r²SCAN+rVV10 and HSE06 run on triclinic AgTa2F12 (space group P-1, no. 2) finished: ωLO,max = 740 cm^-1
r²SCAN and r²SCAN+rVV10 run on Ba2CdTe3 (space group Pnma) finished: ωLO,max = 162 cm^-1